DFT results

Ti₃O(PO₄)₃ in P2₁/m by r²SCAN+U -> unit-cell volume 496.3 Å³, number of formula units Z 2, volume per atom 13.06 Å³
Na2MnPdF6 in P21/c by r²SCAN+U -> conventional cell volume 256.6 Å³, number of formula units Z 2
Sc₆TcBi₂ in P6̄2m by r2SCAN meta-GGA -> cell volume V 210.2 Å³, number of atoms in the cell 9
Co3Ag4Cu5 in P3m1 by DFT (PBEsol) -> volume of the unit cell 156.7 Å³, number of formula units Z 1, volume per atom 13.06 Å³
Ag₅Si in Amm2 by r2SCAN meta-GGA -> unit cell volume (12 atoms) 203.0 Å³, volume per atom 16.92 Å³
Mg₇GaV₈O₁₆ in P1̄ by r2SCAN meta-GGA -> unit cell volume (32 atoms) 313.9 Å³
Ti₆MnSb₂ in P6̄2m by r2SCAN meta-GGA -> unit-cell volume (9 atoms) 159.3 Å³, volume per atom 17.70 Å³
Hg₂Zn₃Se₄Te in Imm2 by MACE-MPA-0 (machine-learned potential) -> unit-cell volume (20 atoms) 551.9 Å³